{"formula": "CaP4", "sg": "P21/c", "xc": "HLE16", "average high-frequency dielectric constant": 6.722, "polarization-averaged long-wavelength refractive index": 2.593}
{"formula": "monoclinic La3NOSeS", "sg": "Cm", "xc": "DFT-PBEsol", "average high-frequency dielectric constant": 6.710, "polarization-averaged long-wavelength refractive index": 2.590}
{"formula": "K4SeSO6", "sg": "P3m1", "xc": "DFT-r2SCAN", "average high-frequency dielectric constant": 2.456, "polarization-averaged long-wavelength refractive index": 1.567, "linear birefringence (e-ray index minus o-ray index)": -0.044}
{"formula": "tetragonal Cu2ZnZrSe4", "sg": "I-42m", "case": "+1.5% shear strain between [001] and [100]", "xc": "DFT-PBEsol", "remark": "doubtful", "average high-frequency dielectric constant": 10.55, "polarization-averaged long-wavelength refractive index": 3.248}
{"formula": "chalcopyrite CuGaTe2", "sg": "I-42d", "xc": "r2SCAN+D3(BJ)", "remark": "doubtful", "average high-frequency dielectric constant": 11.48, "polarization-averaged long-wavelength refractive index": 3.388, "measured": "electronic permittivity = 8 (298 K, from refractive index squared), refractive index = 2.83 (at 2480 nm)"}